DFT results

compound	symmetry	system	theory	remark	result
lanthanum gallium bismuth nitride (La4GaBiN)	Cmcm	-	r2SCAN+rVV10	-	5d orbital population per La atom (occupied states) 1.9; centre of gravity of the occupied La 5d states with respect to the Fermi energy -2.19 eV; 4f orbital population per La atom (occupied states) 0.2; centre of gravity of the occupied La 4f states with respect to the Fermi energy -2.09 eV; 4s orbital population per Ga atom (occupied states) 1.2; centre of gravity of the occupied Ga 4s states with respect to the Fermi energy -5.79 eV
intermetallic Sr2Mg3In4Al	P-4m2	-	r²SCAN	-	interband imaginary permittivity ε″ at 3 eV 14; interband imaginary permittivity ε″ at 5 eV 2.9
TlScF6	R-3	+3.6% uniaxial strain along [0001], other dimensions held	HSE06+BSE	-	binding energy of the first direct exciton 1.936 eV; optical gap (lowest bright exciton) 4.331 eV; refractive index at λ = 589 nm from the Bethe–Salpeter equation 1.677
mercury bismuth fluoride (HgBi2F8)	C2/m	-	PET-MAD-S 1.6 (machine-learned potential)	-	E_f -2.32 eV atom⁻¹
intermetallic Zr2AgIn	Cmmm	-	LDA	-	computed electronic band gap 0.00 eV
monoclinic sodium closo-dodecaborate	-	-	r²SCAN	-	largest phonon frequency in the Brillouin zone 2602 cm^-1; average phonon frequency ⟨ω⟩ 983 cm^-1; first-moment Debye temperature 1886 K; width of the largest phonon bandgap 1419 cm^-1; ZPE 182.8 meV/atom; constant-volume specific heat capacity at 298 K 1.30 J/(g K)
platinum tin selenide (PtSnSe4)	P2/m	electrons as charge carriers	r2SCAN + spin-orbit coupling	The undoped crystal's own electrons and holes change the coefficient by 10 μV/K or more up to 10¹⁸ per cm³ at 600 K and up to 10¹⁹ at 900 K, and the second set's often at heavier doping and lower temperature too. Those values hang on the gap, and on giving electrons and holes the same relaxation time. r2SCAN usually makes a gap too narrow. HSE06 gives these bands a gap of 0.86 eV	Seebeck coefficient S at T = 600 K and doping concentration 1e+18 cm⁻³ -332 μV/K; Seebeck coefficient S at T = 600 K and doping concentration 1e+19 cm⁻³ -497 μV/K; Seebeck coefficient S at T = 600 K and doping concentration 1e+20 cm⁻³ -310 μV/K; Seebeck coefficient S at T = 600 K and doping concentration 1e+21 cm⁻³ -128 μV/K
NaFrSO4	P2_1/m	-	r2SCAN shifted to the HSE06 gap	-	refractive index n (λ → ∞) 1.57; high-frequency dielectric constant ε_∞ 2.46; index of refraction n for 589 nm light 1.58; long-wavelength birefringence 0.007; birefringence (λ = 589 nm) 0.007; Abbe number (ν_d) 75